Simulation summary

Crystal & Symmetry & System & Functional & Result & lab value \\
\hline
ScZrN$_2$ & P4/mmm & under uniaxial strain of -0.5% in the [110] direction & HSE & atomic volume 11.5 Å^3/atom & - \\
antifluorite Mg$_2$Pb & - & - & GGA-PBE & formation energy per atom -0.06 eV atom⁻¹ & formation enthalpy = -52.72 kJ/mol \\
Pd$_3$Cu$_3$Al$_2$ & Pmmm & - & r²SCAN & width of the hyperbolic frequency range 0.00 eV; absorptive part ε$_2$ of the interband dielectric function averaged from 800 to 2500 nm 45 & - \\
SnSe$_2$ (0001)/ZrSiO$_4$ (100) junction & - & - & r²SCAN+rVV10 with HSE06 band edges & valence band discontinuity ΔE$_v$ (positive if higher in SnSe$_2$) 2.52 eV; conduction band discontinuity ΔE$_c$ (positive if higher in SnSe$_2$) -2.70 eV & - \\